ZrNbC2 (R-3m), spin-orbit: if heavy by isotropic Eliashberg theory in r2SCAN → superconducting critical temperature Tc from the isotropic Eliashberg equations 6.5 K
monoclinic ZrY5N4 (C2/m) by isotropic Eliashberg theory in r2SCAN → superconducting critical temperature Tc from the isotropic Eliashberg equations 0.0 K
rhombohedral Ta4C3 (R3m) by isotropic Eliashberg theory in r2SCAN → superconducting critical temperature Tc from the isotropic Eliashberg equations 0.0 K
rhombohedral V3Ti2C5 (R-3m) by isotropic Eliashberg theory in r2SCAN → superconducting critical temperature Tc from the isotropic Eliashberg equations 7.5 K
rhombohedral InGeO2 (R3m) by isotropic Eliashberg theory in r2SCAN → superconducting critical temperature Tc from the isotropic Eliashberg equations 9.8 K
trigonal TaZr2C2 (P-3m1) by isotropic Eliashberg theory in PBEsol → superconducting critical temperature Tc from the isotropic Eliashberg equations 0.2 K
cubic SnOsNb (F-43m) by isotropic Eliashberg theory in r2SCAN → superconducting critical temperature Tc from the isotropic Eliashberg equations 11.9 K
orthorhombic Zr4SiC2 (Cmcm) by isotropic Eliashberg theory in r2SCAN → superconducting critical temperature Tc from the isotropic Eliashberg equations 0.9 K
orthorhombic Al5Cu (Cmcm), spin-orbit: if heavy by isotropic Eliashberg theory in r2SCAN → superconducting critical temperature Tc from the isotropic Eliashberg equations 0.1 K
monoclinic Ga3RuZr2 (Pm) by isotropic Eliashberg theory in r2SCAN → superconducting critical temperature Tc from the isotropic Eliashberg equations 5.8 K